First-principles data

| Crystal | Space group | Functional | Result |
|---|---|---|---|
| Be3HgTe4 | Amm2 | r2SCAN | unit cell volume 411.4 Å³; number of atoms in the cell 16; volume per atom 25.71 Å³ |
| AlInN5Sc3 | Imm2 | r2SCAN+SOC | unit cell volume (20 atoms) 221.2 Å³ |
| Co | Im-3m | rev-vdW-DF2 | unit cell volume (2 atoms) 21.49 Å³; volume per atom 10.75 Å³ |
| Magnéli phase O7Ti4 | - | optB88-vdW | unit cell volume (22 atoms) 233.9 Å³; volume per atom 10.63 Å³ |
| Ga16Rh7Ti6 | Fm-3m | r2SCAN | unit cell volume (Z = 4) 1759 Å³ |
| AlGa3P2Sb2 | Cm | PBEsol | unit cell volume (16 atoms) 390.1 Å³ |
| beta-V2O5 | P21/m | LDA+U | unit cell volume (Z = 2) 149.6 Å³ |
| PdBrF | Pmmn | r2SCAN+rVV10 | unit cell volume (6 atoms) 122.4 Å³; volume per atom 20.40 Å³ |
| LiS2Y | I41/amd | HSEsol+SOC | unit cell volume (16 atoms) 318.5 Å³ |
| As2PbSn | R3m | r2SCAN+rVV10 | unit cell volume (hexagonal axes) 299.7 Å³; number of atoms in the cell 12 |
| Mg5N2Sb2Sr | I4/mmm | r2SCAN | unit cell volume (20 atoms) 366.7 Å³ |
| Cd2CsF6K | P4/mmm | HSE06 | unit cell volume 177.2 Å³; number of formula units Z 1; volume per atom 17.72 Å³ |